DFT results

Within r2SCAN meta-GGA, B2 DyAl is found to have an absorptive part of the interband relative permittivity at 0.5 eV of 1.5, an absorptive part of the interband relative permittivity at 0.75 eV of 7.6, an absorptive part of the interband relative permittivity at 1 eV of 12, an absorptive part of the interband relative permittivity at 1.25 eV of 27, an absorptive part of the interband relative permittivity at 1.5 eV of 44 and an absorptive part of the interband relative permittivity at 2 eV of 33.
AgAlGe in F-43m was studied in AM05, where its computed band-gap energy equals 0.00 eV.
hexagonal Cs3Rh2F9 in P63/mmc, hexagonal was studied in r2SCAN meta-GGA, where its mean atomic volume equals 19.8 Å³/atom.
The point defect Sb_S in tetragonal Cd5OS4 in I-4m2, tetragonal was studied in r2SCAN, against HSE06's band edges, where its photon energy ħω_max at the maximum of the defect emission band equals 1.03 eV and its classical capture barrier equals 0.76 eV.
trigonal BaMg5Sb4 in P-3m1, trigonal was studied in r2SCAN+rVV10, where its phonon cutoff frequency equals 289 cm-1, its maximum ω_LO(Γ) equals 258 cm-1, its phonon band centre equals 147 cm-1, its Θ_D from the first moment of the phonon DOS equals 283 K, its largest gap in the phonon spectrum equals 0 cm-1 and its ZPE equals 27.4 meV/atom.
orthorhombic dimanganese boride in Fddd, orthorhombic was studied in r2SCAN+DMFT at 600 K with a fixed double counting, where its relative DMFT spectral weight of the magnetic ions at the poorer gap edge (taken as 0 for no gap or a gap set by a wide band) equals 0.00 %.
orthorhombic Mg4Ru5P2 in Pbam, orthorhombic was studied in r2SCAN meta-GGA, where its per-atom electron population of the occupied Ru(4d) states equals 7.7, its occupied Ru 4d band centre relative to E_F equals -2.17 eV, its per-atom electron population of the occupied P(3p) states equals 3.4 and its occupied P 3p band centre relative to E_F equals -5.53 eV.
Within r2SCAN meta-GGA, tetragonal CaNi2Ge2(103) surface in I4/mmm, tetragonal (ISPIN = 1) is found to have a workfunction of 3.96 eV.